First-principles data

r2SCAN predicts that Cm2AsS (R-3m, #166) has a total magnetic moment of 0.00 μB per formula unit.
r2SCAN predicts that ScRu6Ga5 (Cmmm) (remark: metallic, and in good metals electrons carry most of the heat) has a bulk-to-shear modulus ratio of 2.12, a speed of sound (longitudinal) of 5.79 km/s, a transverse elastic wave velocity vt of 3.12 km/s, a mean sound velocity vm of 3.48 km/s, a Debye temperature (ΘD) of 430 K and a minimum lattice thermal conductivity κ_min of 1.2 W/(m·K).
PBEsol predicts that Hf3ZrO8 (P-43m, #215) has a wavenumber of the lowest-lying optical phonon at the Brillouin zone centre (negative if imaginary) of -118.2 1/cm, an average ε∞ of 5.351, a long-wavelength index of refraction (isotropic average) of 2.313 and a refractive index difference ne − no of 0.000.
r2SCAN predicts that Co3CuInSb (P3m1) has a magnetic moment per atom of 0.51 μB per atom.
r2SCAN gives Y5Ir4Cu (P4/mmm, #123) a computed band-gap energy (incl. SOC) of 0.00 eV.
r2SCAN predicts that Y2PdN2 (I4/mmm, #139) has an average Y Bader charge of 1.95 e, an average Pd Bader charge of -0.39 e and an average N Bader charge of -1.75 e.
r2SCAN+rVV10 gives Sr4As2Te (Fd-3m, #227) a per-atom electron population of the occupied As(4s) states of 1.8, a barycentre of the filled part of the As 4s band referenced to the valence band edge Ev of -8.64 eV, a per-atom electron population of the occupied As(4p) states of 5.0, a barycentre of the filled part of the As 4p band referenced to the valence band edge Ev of -0.51 eV, a per-atom electron population of the occupied Te(5s) states of 1.8 and a barycentre of the filled part of the Te 5s band referenced to the valence band edge Ev of -9.90 eV.
r2SCAN predicts that ScNbB3 (Cmcm, #63) has a worst-axis ρ0λ of 20.5 ×10⁻¹⁶ Ω m².
HSE06 predicts that CdZn2In2O6 (R3m, #160) (external pressure of 10 GPa) has a wavenumber of the lowest-lying optical phonon at the Brillouin zone centre (negative if imaginary) of 37.87 1/cm.
r2SCAN+U shifted to the HSE06 gap gives YBiNi2O6 (R3) a refractive index in the long-wavelength limit of 2.22, an ion-clamped dielectric constant of 4.91, an index of refraction at 589 nm of 2.35, a long-wavelength Δn of 0.091, a refractive-index anisotropy at 589 nm of 0.121 and a direct-transition absorption onset at α = 1 × 10⁴ cm⁻¹ of 2.60 eV.
r2SCAN+rVV10 with HSE06 band edges gives the N_O defect in Ba2OTe (P4/nmm, #129) (growth conditions most conducive to defect formation) a defect formation enthalpy with the Fermi energy at midgap of 1.31 eV.
r2SCAN+rVV10 gives Nd3Au3Bi4 (I-43d, #220) (temperature: 300 K) a frequency at 90% cumulative lattice thermal conductivity of 57 1/cm.
HSE06 gives the (01-12) surface of Co2Sn3Te3 (R-3) (ending in Te over Sn3Te2, from the bulk band edges) a conduction band minimum below the vacuum level of 3.79 eV.
r2SCAN gives Pd2TiSb (P4/mmm, #123) a per-atom electron population of the occupied Pd(4d) states of 9.3, a centroid of the occupied Pd 4d PDOS (EF = 0) of -3.33 eV, a per-atom electron population of the occupied Ti(3d) states of 2.8, a centroid of the occupied Ti 3d PDOS (EF = 0) of -2.07 eV, a per-atom electron population of the occupied Sb(5s) states of 1.6 and a centroid of the occupied Sb 5s PDOS (EF = 0) of -10.18 eV.
HSE06 predicts that holes trapped by the film itself in glassy Hf2Si2N2O5 (remark: this method missed its lab check in oxides; a learned potential made the glass) has a spread (1σ) across sites of the vertical defect level above Ev for charge +1 to 0 of 0.24 eV.
PBEsol predicts that a neutral C vacancy (site 3 of 7) in Zr3Ta4C7 (P1) (42-atom cell) has a mean density of states in a window of roughly ±0.4 eV centred on EF of 0.257 states/eV per atom.